DFT results

[r2SCAN] Mg3Si9B36C (No. 160), temperature: 300 K: 90% thermal conductivity accumulation frequency at 100 nm grain size = 428 cm⁻¹
[r²SCAN+rVV10] RhPS4 (No. 2): F_vib(50 K) = 51 meV per atom, F_vib(100 K) = 48 meV per atom, F_vib(200 K) = 35 meV per atom, F_vib(298 K) = 14 meV per atom, F_vib(600 K) = -92 meV per atom, F_vib(1000 K) = -289 meV per atom
[r²SCAN+rVV10] Ba2AgAuAs2 (P-6m2): modulus of rigidity = 35.1 GPa, E = 87.4 GPa, Poisson ratio (ν) = 0.25, theoretical density = 7.44 g/cc, bulk modulus = 55.2 GPa, universal anisotropy factor A_U = 0.22
[r2SCAN] hexagonal La(OH)3: magnitude of C_Q(O) = 8.08 MHz, maximum oxygen nuclear quadrupole resonance (NQR) frequency = 2.42 MHz, electric field gradient (EFG) V_zz at hydrogen nuclei = 4.56 ×10²¹ V/m², η of the EFG at H = 0.01, magnitude of C_Q(H) = 0.315 MHz, maximum hydrogen nuclear quadrupole resonance (NQR) frequency = 0.237 MHz
[r2SCAN] La6AgSn (No. 139): CIELAB lightness = 84, a* (CIELAB colour) = 0.00, CIELAB b* = 4, CIELAB chroma = 4
[r2SCAN] LiAgPuF6 (No. 163): formation energy relative to the convex hull = 85 meV per atom, cohesive energy (E_coh) = 4.50 eV/atom, theoretical density = 5.87 g/cc, formation energy with SOC = -3.071 eV/atom
[r²SCAN+SOC] NiRh9Pt2 (P4/mmm): μ_orb of Ni (spins ∥ a) = 0.046 μ_B
[r²SCAN shifted to the HSE06 gap] Na4O(CO3) (No. 1): refractive index extrapolated to infinite wavelength = 1.53, optical dielectric constant = 2.34, real part of the complex refractive index at 589 nm = 1.56, birefringence Δn at long wavelengths = 0.132, optical anisotropy Δn (589 nm) = 0.145, Abbe number V_d = 21
[r2SCAN] WMo3B4 (No. 38): bulk modulus K = 333 GPa
[r²SCAN+SOC] (NH4)2SrFe(CN)6·2H2O (No. 15), CB electrons (remark: The electrons are so heavy that they may hop rather than move in bands, which the calculation assumes): Seebeck coefficient α for a doping density of 1e+18/cm³ at 600 K = -754 μV/K, Seebeck coefficient α for a doping density of 1e+19/cm³ at 600 K = -555 μV/K, Seebeck coefficient α for a doping density of 1e+20/cm³ at 600 K = -357 μV/K, Seebeck coefficient α for a doping density of 1e+21/cm³ at 600 K = -160 μV/K
[r2SCAN] CaAuIn (No. 62), neutral indium vacancy, μ_In at the In-rich limit: formation energy E_f = 1.7 eV
[r²SCAN+rVV10] monoclinic ZnAs2: theoretical density = 5.20 g/cc, decomposition energy ΔE_d (compound minus competing phases) = -72 meV per atom, cohesive energy (E_coh) = 2.80 eV/atom [experiment: density = 5.08 g/cm³]
[HSE06] Eu4Bi2O (I4/mmm): computed bandgap E_g for a single spin orientation = 1.29 eV
[r2SCAN] Sr3Lu4O9 (No. 146): average volume of strontium atoms by Bader partitioning = 18.0 Å3, average volume of lutetium atoms by Bader partitioning = 12.1 Å3, average volume of oxygen atoms by Bader partitioning = 15.9 Å3
[HSE06+SOC] Y4Te3Se4 (No. 12), CB electrons: highest power factor normalised by the relaxation time at 300 K = 29 ×10¹⁰ W/(m K² s), highest power factor normalised by the relaxation time at 600 K = 53 ×10¹⁰ W/(m K² s), highest power factor normalised by the relaxation time at 900 K = 63 ×10¹⁰ W/(m K² s)
[r²SCAN+rVV10] Sr2CaMgSe4 (No. 10): root-mean-square displacement of magnesium atoms along a at 298 K = 0.126 Å, u_rms(Mg) along b at 298 K = 0.131 Å, rms thermal displacement of Mg atoms parallel to c at 298 K = 0.130 Å, root-mean-square displacement of selenium atoms along a at 298 K = 0.094 Å, u_rms(Se) along b at 298 K = 0.095 Å, rms thermal displacement of Se atoms parallel to c at 298 K = 0.095 Å
[r²SCAN+rVV10] Y6SnSi2Te3 (No. 12): average volume of yttrium atoms by Bader partitioning = 16.8 Å3, average volume of tin atoms by Bader partitioning = 40.7 Å3, average volume of silicon atoms by Bader partitioning = 36.2 Å3, average volume of tellurium atoms by Bader partitioning = 41.2 Å3
[r²SCAN+rVV10] C32H30Cl4N4O4 (No. 2): formation energy relative to the convex hull = 269 meV per atom, cohesive energy (E_coh) = 4.92 eV/atom, theoretical density = 1.46 g/cc
[r2SCAN] Pt6CuZn3 (No. 11): resistivity–mean free path product along the worst axis = 25.4 ×10⁻¹⁶ Ω m²
[a learned potential] amorphous Si95Ti5 oxynitride with 23% N: mass per unit volume = 2.498 g/cc, number density = 73.792 atoms/nm³, average coordination number of the cations = 4.029
[r²SCAN+rVV10] RbCuHfTe2Se (No. 63): computed spin-orbit-corrected direct band-gap energy = 0.06 eV
[rev-vdW-DF2] AuS2Cl (C2221), +1% uniaxial strain along [100]: 50th-percentile optical transition energy = 2.165 eV, energy difference ΔE with respect to the unstrained lattice = 0.692 meV per atom, σ (uniaxial, tension positive) = 0.976 GPa
[r2SCAN] Y2Si4CN6 (No. 14), (001) surface plane, terminated by half a plane of N, with N beneath, from the bulk band edges: surface ionisation energy = 5.3 eV
[r²SCAN+rVV10] LaCu2Sb2O4S2 (No. 139): width of the hyperbolic region = 0.52 eV, mean interband ε″ (800–2500 nm) = 1.7